Computed values

strontium rhodium iodide Sr4RhI3 (space group P2/c); r2SCAN+rVV10; distance to the convex hull 25 meV per atom; crystal binding energy relative to isolated atoms 3.41 eV per atom; DOS at E_F 0.36 per eV per atom; bare Sommerfeld coefficient 6.72 mJ/(mol K²); ρ 4.60 g/cc; formation enthalpy with spin-orbit coupling -1.149 eV per atom
L21 VFe2Si, P = 7.5 GPa; PBEsol+DMFT; linear specific heat coefficient γ 20.612 mJ/(mol K²)